First-principles data

Compound  Symmetry  Functional  Remark  Result
LiAl6Sb6Br  Pmn21  HSE06 hybrid DFT  -  calculated smallest direct band-gap energy Eg,dir 1.83 eV
triclinic Co₂MgNiO₆  P-1, no. 2  r2SCAN+U  -  energy above the ground-state hull 133 meV/atom; crystallographic density Dx 4.86 g/cc
Ni2Ge(BO3)2  R-3  r2SCAN+U+rVV10  -  TCW -35 K
cubic O₆PaRa₂Sc  Fm-3m, no. 225  r2SCAN meta-GGA  -  formation energy -3.59 eV/atom
Yb on CdTe(110)  -  r2SCAN with HSE06 band edges  this method failed a lab check: a barrier's change between two contacts on one III–V crystal; this method failed a lab check: a barrier's change between two nitrides or other such compounds on Si or Ge  n-type barrier height -0.214 eV; p-type barrier height 1.46 eV
Pd3SbAs  C2/m  r2SCAN meta-GGA  -  R(450 nm) 54 %; R(550 nm) 60 %; R(633 nm) 64 %; R(650 nm) 65 %
AlP (110) [F-43m] contacted by LaRh₂ (110) [Fd-3m]  -  r2SCAN+rVV10 with HSE06 band edges  this method failed a lab check: a barrier's change between two metals on one substrate  n-type barrier height 0.60 eV; p-type barrier height 1.67 eV
monoclinic DyLa₂Rb₃Se₆  C2/m, no. 12  r2SCAN+rVV10  4f levels left out  energy above the ground-state hull 6 meV/atom; crystallographic density Dx 5.00 g/cc